Calculated properties

V2Se3 (R-3c, no. 167) | mTASK (remark: not the ground state; doubtful) | computed band gap: 0.00 eV
La6GeBi2Te3 (C2/m, no. 12) | r²SCAN+rVV10 | formation energy: -1.57 eV per atom
HfRhPtZn (I-4m2, no. 119) | r²SCAN | elastic constant (C11): 258 GPa | elastic constant (C12): 168 GPa | elastic constant (C13): 168 GPa | elastic constant (C33): 288 GPa | elastic constant (C44): 97.1 GPa | elastic constant (C66): 130 GPa
InSiSb (Imm2, no. 44) | r²SCAN+rVV10 | volume: 29.0 Å³ per atom
MoMn3B4 (Pm, no. 6) | r²SCAN | volume: 9.1 Å³ per atom
KRb3Pt2H4 (P-4m2, no. 115) | r²SCAN | lowest optical phonon at the zone centre (negative if imaginary): 34.19 cm⁻¹ | mean electronic relative permittivity: 3.220 | long-wavelength refractive index (mean over directions): 1.794 | birefringence (extraordinary less ordinary index): -0.018
HfZn2Al3 (Cmmm, no. 65) | r²SCAN | field gradient Vzz (Hf): -2.10 ×10²¹ V/m² | field gradient's asymmetry (Hf): 0.33 | quadrupole coupling size (Hf): 171 MHz | highest NQR line (Hf): 36.3 MHz | field gradient Vzz (Zn): -1.59 ×10²¹ V/m² | field gradient's asymmetry (Zn): 0.33
ScCr2GeS6 (R3, no. 146) | r²SCAN | nearest neighbours (Cr–S): 2.39 Å | nearest neighbours (Ge–S): 2.49 Å | nearest neighbours (Sc–S): 2.54 Å